First-principles data

Cu₇Se₂S₂ (Cmmm, no. 65) was studied in DFT-r2SCAN, where its L* equals 61, its colour parameter a* equals -2, its CIELAB b* equals 0.00 and its CIELAB chroma equals 2.

Within DFT-r2SCAN, Zr₂MnPd (P4/mmm, no. 123) is found to have a C11 of 166 GPa, a C12 of 59.7 GPa, a C13 of 96.6 GPa, a C33 of 132 GPa, a C44 of 61.7 GPa and a C66 of 43.7 GPa.

Within DFT-r2SCAN, HfBe (Cmcm) is found to have an average volume per atom of 15.5 A^3/atom.

Ti2WGe6 (C222) was studied in DFT-r2SCAN, where its Fermi-level density of states g(E_F) in the presence of SOC equals 0.27 per eV per atom.